r2SCAN+U run on O3-NaCrO2 (space group R-3m), at 300 K finished: lattice thermal conductivity (kL) = 25 W/mK, kL (no isotope scattering) = 25 W/mK, polycrystalline lattice thermal conductivity (100 nm grain size) = 18 W/mK, lattice component of thermal diffusivity = 7.9 mm²/s, volumetric heat capacity at constant volume = 3.10 MJ/(m³ K), mode-heat-capacity-weighted average anharmonic linewidth as a percentage of frequency = 0.99
r2SCAN+rVV10 run on AgSe2O5 (space group C2/c), at 300 K finished: lattice thermal conductivity (kL) = 2.1 W/mK, kL (no isotope scattering) = 2.1 W/mK, polycrystalline lattice thermal conductivity (100 nm grain size) = 1.7 W/mK, lattice component of thermal diffusivity = 0.97 mm²/s, volumetric heat capacity at constant volume = 2.17 MJ/(m³ K), mode-heat-capacity-weighted average anharmonic linewidth as a percentage of frequency = 2.7
r2SCAN run on B2Be2CaFKO6 (space group P-31c), at 600 K finished: lattice thermal conductivity (kL) = 2.8 W/mK, kL (no isotope scattering) = 2.8 W/mK, polycrystalline lattice thermal conductivity (100 nm grain size) = 2.6 W/mK, lattice component of thermal diffusivity = 0.85 mm²/s, volumetric heat capacity at constant volume = 3.25 MJ/(m³ K), mode-heat-capacity-weighted average anharmonic linewidth as a percentage of frequency = 5.1
r2SCAN+rVV10 run on AlAsIn2Se3 (space group Cm), at 600 K finished: a-axis phonon thermal conductivity κph = 1.6 W/mK, lattice thermal conductivity κl in the b direction = 3.0 W/mK, phonon thermal conductivity parallel to c = 1.6 W/mK
r2SCAN+U run on CoO4Zn2 (space group P4_122), at 300 K finished: a-axis phonon thermal conductivity κph = 12 W/mK, lattice thermal conductivity κl in the b direction = 12 W/mK, phonon thermal conductivity parallel to c = 14 W/mK
r2SCAN run on AsKP2Zn4 (space group R-3m), at 300 K finished: lattice thermal conductivity (kL) = 1.6 W/mK, kL (no isotope scattering) = 1.6 W/mK, polycrystalline lattice thermal conductivity (100 nm grain size) = 1.4 W/mK, lattice component of thermal diffusivity = 0.86 mm²/s, volumetric heat capacity at constant volume = 1.89 MJ/(m³ K), mode-heat-capacity-weighted average anharmonic linewidth as a percentage of frequency = 5.7
r2SCAN+U run on FeNbNi2O6 (space group R3), at 600 K finished: a-axis phonon thermal conductivity κph = 4.2 W/mK, lattice thermal conductivity κl in the b direction = 4.2 W/mK, phonon thermal conductivity parallel to c = 4.2 W/mK
r2SCAN run on Mg2ZnSe2S (space group Cmc21), at 600 K finished: a-axis phonon thermal conductivity κph = 4.4 W/mK, lattice thermal conductivity κl in the b direction = 4.8 W/mK, phonon thermal conductivity parallel to c = 5.0 W/mK